r2SCAN predicts that rhombohedral Ba2Pd2Zn15 (space group R-3m) has a volume of 17.4 Å³/atom.
r2SCAN predicts that the (01-12) surface of Hf6Al7 (space group R-3m) has a surface energy of 2.02 J/m2.